Simulation summary

## Y2MnS4 (space group Cmc21), neutral Y vacancy (7-fold site), 28-atom cell
GAM results
remark: not the ground state
net spin magnetization integrated over the cell: 17 μ_B
largest on-site spin moment: 4.410 μ_B

## cubic CeB$_6$ (space group Pm-3m)
BEEF-vdW results
remark: in its own antiferromagnetic order
magnetic moment per atom: 0.0 Bohr magnetons per atom

## Li2RhCl6 (space group P21/c)
r2SCAN shifted to the HSE06 gap results
theoretical absorption onset relative to the band gap: 0.00 eV
energy at which direct absorption first reaches 10 per micrometre: 1.62 eV
α$_{dir}$(589 nm): 11 per μm
photovoltaic efficiency limit of a 0.5 μm film from direct optical transitions: 32.0 %

## TlEr3Te2 (space group C2/m)
r2SCAN+rVV10 results
shear modulus G: 34 GPa
modulus of elasticity: 87 GPa

## orthorhombic Sr$_2$CaAsN (space group Imma)
r2SCAN+rVV10 results
electron effective mass m$_n$* (density of states): 0.27 mₑ
effective density of states in the conduction band at 300 K: 3.4e+18 per cm³
splitting between the lowest and second-lowest conduction bands: 0.32 eV
hole mass: 0.44 mₑ
valence-band density-of-states effective mass: 0.48 mₑ
N$_v$ at 300 K: 8.4e+18 per cm³

## tetragonal Cs$_2$TaBr$_5$Cl (space group I4mm)
r2SCAN+rVV10 shifted to the HSE06 gap results
theoretical absorption onset relative to the band gap: 0.25 eV
energy at which direct absorption first reaches 10 per micrometre: 2.67 eV
α$_{dir}$(589 nm): 0.14 per μm
photovoltaic efficiency limit of a 0.5 μm film from direct optical transitions: 5.2 %

## CoAu5 (space group P4/mmm)
DFT-r2SCAN results
enthalpy of formation: 0.1 eV atom⁻¹

## monoclinic CsCdInAs$_2$ (space group C2/m)
r2SCAN+rVV10 results
electron effective mass m$_n$* (density of states): 0.16 mₑ
effective density of states in the conduction band at 300 K: 1.5e+18 per cm³
splitting between the lowest and second-lowest conduction bands: 0.84 eV
hole mass: 0.66 mₑ
valence-band density-of-states effective mass: 1.6 mₑ
N$_v$ at 300 K: 5.3e+19 per cm³